crystal	symmetry	system	theory	remark	result
intermetallic TaMoMn	Imma	-	r2SCAN	-	density of states within about 0.2 eV of the Fermi level 0.748 states/eV per atom; spin polarisation near the Fermi level 36.86 %; largest spin moment on one atom 2.229 μB
CuAl2Cr3S8	R3m	-	r2SCAN	-	rms displacement at 298 K (S, c) 0.076 Å; rms displacement at 298 K (S, perpendicular to c) 0.076 Å
intermetallic MgCu2Ga	Fm-3m	-	r2SCAN	-	formation energy -0.1 eV per atom
intermetallic Zr4RuCu	Cmmm	+1% equibiaxial strain in (100)	HSE06	without LO-TO splitting	highest zone-center phonon frequency 230 cm⁻¹
intermetallic Ta14WIr	Cmmm	-	r2SCAN	-	calculated band gap with spin-orbit coupling 0.00 eV
Cu2C2N3H2Br2	C2/c	-	r2SCAN	-	energy above hull 151 meV/atom; cohesive energy 4.18 eV/atom; density 3.69 g/cm³
Ru2Tl4OCl10	I4/mmm	-	r²SCAN+rVV10	-	calculated least direct gap 0.42 eV; calculated band gap with spin-orbit coupling 0.36 eV
yttrium ruthenium rhodium boride (YRu2RhB2)	Cmmm	-	r2SCAN	-	mean Bader basin volume (Y) 14.1 Å³; mean Bader basin volume (Ru) 16.1 Å³; mean Bader basin volume (Rh) 16.3 Å³; mean Bader basin volume (B) 7.9 Å³
Pb2AsS	R-3m	-	r²SCAN+rVV10, from the Fermi surface	-	mean plasma frequency 5.12 eV
thallium copper tin telluride (Tl2Cu2SnTe4)	Fmm2	(0 1 0) surface plane	r2SCAN	may be polar	surface energy 0.3 J/m²
Cmcm ZrSi2 (010)/P-6m2 TaN (10-10) junction	-	-	r²SCAN+rVV10	-	work of separation 2.74 J/m²; shortest distance across 2.17 Å
Bi3SbP4S4	P1	-	r²SCAN+rVV10	doubtful: the reference from which the result counts may be unsound	energy of mixing from SbPS and BiPS in the P1 structure -9.482 meV/atom